We ran HSE06 on Zn$_4$KP$_2$As in P4/mmm and found that its frequency of the lowest Γ-point optical mode (negative values denote imaginary frequencies) is 52.66 cm⁻¹.
When the cesium lutetium fluoride CsLuF$_4$ in Cmcm is calculated with r²SCAN, the avg. Bader charge (Cs) is 0.93 e, the avg. Bader charge (Lu) is 2.36 e and the avg. Bader charge (F) is -0.82 e.
When R-3m NiBr$_2$(0001)/Fm-3m Mg$_2$Si(110) is calculated with r2SCAN+rVV10 with HSE06 band edges, the barrier height for holes going from NiBr$_2$ to Mg$_2$Si is -2.16 eV and the barrier height for electrons going from Mg$_2$Si to NiBr$_2$ is 0.58 eV.
We ran r²SCAN on the iron tungsten nitride FeWN$_2$ in P6$_3$/mmc and found that its density ρ is 11.32 g/cm³ and its cohesive energy is 5.96 eV/atom.
We ran r²SCAN on intermetallic Ti$_3$Zn in Pm-3m and found that its formation energy per atom is -0.11 eV/atom.
When the lanthanum magnesium nickel silicide La$_2$MgNi$_4$Si$_3$ in P-4m2 is calculated with r²SCAN, the atomic volume is 16.7 Å^3/atom.
We ran HSE06 on Ba2SnI6 in C2/m and found that its computed energy band gap is 2.85 eV.
When C$_{15}$H$_{14}$BrNO$_3$ in P-1 is calculated with r2SCAN+rVV10, the main component V$_{zz}$ of the EFG tensor at N is -8.23 ×10²¹ V/m², the asymmetry parameter of the electric field gradient at N is 0.06, the magnitude of the N quadrupole coupling constant is 4.07 MHz, the highest N NQR frequency is 3.12 MHz, the main component V$_{zz}$ of the EFG tensor at Br is 75.0 ×10²¹ V/m² and the asymmetry parameter of the electric field gradient at Br is 0.10.
When Ge2Sb2Se5 in P-3m1 is calculated with r2SCAN+rVV10, the bulk modulus is 33 GPa.
We ran r2SCAN+rVV10 shifted to the HSE06 gap on CrSiS3 in R-3 and found that its computed absorption onset energy minus bandgap is 0.04 eV, its optical absorption edge at 10 μm⁻¹ (direct transitions only) is 2.66 eV, its direct optical absorption coefficient α at λ = 589 nm is 0.00 per μm and its theoretical maximum power conversion efficiency of a 0.5 μm thick solar cell from direct absorption is 11.7 %.
When the strontium indium nitride SrIn$_2$N$_2$ in P6$_3$/mmc (temp. 300 K) is calculated with r²SCAN, the cubic-to-harmonic force ratio in percent at classical thermal displacements is 17, the percentage of the inverse lifetime of heat-carrying phonons due to four-phonon collisions is 6 and the percentage contribution of tunneling to thermal conductivity is 1.
When the zirconium platinum oxide Zr$_6$PtO in P-1 is calculated with r²SCAN, the elastic constant C$_{44}$ is 55.9 GPa, the elastic constant C$_{55}$ is 37.3 GPa, the elastic constant C$_{66}$ is 39.7 GPa, the elastic constant C$_{14}$ is 7.5 GPa, the elastic constant C$_{15}$ is 10.2 GPa and the elastic constant C$_{16}$ is 6.5 GPa.
When interstitial hydrogen in stannite ZnCu$_2$SiTe$_4$ in I-42m (in the growth environment that most promotes this defect) is calculated with r2SCAN+rVV10 with HSE06 band edges, the energy of formation for net charge +1 with the electron chemical potential at the VBM is 1.50 eV and the energy of formation for net charge -1 with the electron chemical potential at the VBM is 2.09 eV.
We ran r²SCAN on CsRbNaF3 in P21/m, #11 and found that its ΔE$_{hull}$ is 32 meV per atom, its cohesive energy is 3.72 eV/atom and its density ρ is 4.08 g/cm³.
We ran MS1 on intermetallic TiCr$_3$Al$_2$ in P4/mmm (remark: doubtful: it includes the strain energy of another functional's geometry) and found that its formation energy per atom is -0.06 eV/atom.
We ran r²SCAN on DyCoC$_6$N$_6$ in P6$_3$/mmc (remark: 4f levels left out) and found that its slope of E$_g$ versus pressure is 20.3 meV/GPa, its computed band gap volume deformation potential is -1.15 eV and its bulk modulus under hydrostatic loading is 56.5 GPa.
When ZrRhZn in P-62m is calculated with r²SCAN, the number of electrons in occupied 4d states per Zr atom is 3.2, the zirconium 4d band centre (filled states only, Fermi level at zero) is -2.43 eV, the number of electrons in occupied 4d states per Rh atom is 8.5, the rhodium 4d band centre (filled states only, Fermi level at zero) is -2.87 eV, the number of electrons in occupied 3d states per Zn atom is 9.9 and the zinc 3d band centre (filled states only, Fermi level at zero) is -7.28 eV.
We ran HSE06 on the (1 1 0) facet of radium calcium tungsten oxide Ra$_2$CaWO$_6$ in Fm-3m (d$_{slab}$ = 6.0 Å) and found that its surface IP is 5.77 eV.
When ZrCu2 in P6/mmm is calculated with r²SCAN, the interband contribution to ε$_2$ at 0.5 eV is 49, the interband contribution to ε$_2$ at 0.75 eV is 45, the interband contribution to ε$_2$ at 1 eV is 44, the interband contribution to ε$_2$ at 1.25 eV is 45, the interband contribution to ε$_2$ at 1.5 eV is 46 and the interband contribution to ε$_2$ at 2 eV is 25.
We ran HSE06 on a pair made of a gallium dopant on an aluminum site and interstitial copper in sapphire (Al$_2$O$_3$) and found that its net spin magnetic moment m$_s$ at defect charge +3 is 2 μB, its net spin magnetic moment m$_s$ at defect charge +2 is 1 μB and its net spin magnetic moment m$_s$ at defect charge +1 is 0 μB.
We ran PBEsol+U on Cd substituting for Cr in CrAuF6 in R-3 (1 in 4) and found that its net spin magnetic moment per cell is 6 μB and its maximum local spin moment is 2.232 μB.
When the niobium tungsten molybdenum telluride NbWMoTe$_6$ in Cm is calculated with HSE06, the DOS within ~0.2 eV of E$_F$ is 0.372 states/eV per atom.
We ran r²SCAN on K3LuF6 in C2/m and found that its ΔE$_{hull}$ is 23 meV per atom, its cohesive energy is 4.77 eV/atom and its density ρ is 3.66 g/cm³.
We ran r²SCAN on Sr2MgAg4Zn3 in P-4m2 and found that its magnitude of the Mg quadrupole coupling constant is 0.929 MHz and its highest Mg NQR frequency is 0.279 MHz.